| compound | method | remark | result |
|---|---|---|---|
| SrBi2Ta2O9(100) on Sr3Ti2O7(001) | r²SCAN+rVV10 | - | ideal work of separation 1.51 J/m2; d_min (film–substrate) 2.17 Å; interface dipole 3.21 eV |
| t-ZrO2(101) on GaGeTe(0001) | r²SCAN+rVV10 | - | ideal work of separation 0.33 J/m2; d_min (film–substrate) 3.27 Å; interface dipole 0.63 eV |
| Na(111) on LuVO4(110) | r²SCAN+rVV10 | this method failed a lab check: work of separation | ideal work of separation 0.918 J/m2 |
| GaP(110) on FeSi(110) | r²SCAN+rVV10 | - | ideal work of separation 1.91 J/m2; d_min (film–substrate) 2.17 Å; interface dipole -0.352 eV |
| CaCN2(01-12) on hexagonal BN(0001) | r²SCAN+rVV10 | - | ideal work of separation 0.35 J/m2; d_min (film–substrate) 2.98 Å; interface dipole 0.31 eV |
| Pd4S(110) on WC(10-11), fit 4 | r²SCAN+rVV10 | - | ideal work of separation 4.60 J/m2; d_min (film–substrate) 2.08 Å; Φ(Pd4S) − Φ(WC) 0.650 eV |
| tetragonal MoO2(101) on InBO3(10-11), fit 2 | r²SCAN+rVV10 | this method failed a lab check: work of separation | ideal work of separation 1.64 J/m2 |
| InSe(0001) [P-6m2] on Ge4As2Te7(0001) | r²SCAN+rVV10 | - | ideal work of separation 0.290 J/m2; d_min (film–substrate) 3.87 Å; interface dipole 0.141 eV |
| P4/mmm TaRu(101) on F-43m CdTe(100) | r²SCAN+rVV10 | this method failed a lab check: work of separation | ideal work of separation 2.05 J/m2 |
| ZnFe2O4(110) on Ba2BiSbO6(11-20) | r²SCAN+rVV10 | - | ideal work of separation 2.00 J/m2; d_min (film–substrate) 1.97 Å; interface dipole 0.847 eV |
| Pnma SrSnO3(001) on I-42d CuAlS2(101) | r²SCAN+rVV10 | - | ideal work of separation 1.68 J/m2; d_min (film–substrate) 1.77 Å; interface dipole -1.77 eV |
| Sb(0001)/RuB2(110) (ruthenium diboride type) interface | r²SCAN+rVV10 | - | ideal work of separation 1.22 J/m2; Wad (capped at 2γ_metal) 0.60 J/m2; contact angle (CA) 0 °; interlayer distance at the interface 2.12 Å |